Computed values

compound & theory & net magnetization [μB/atom] \\
\hline
triclinic copper(II) tungstate & r2SCAN+U & 0.00 \\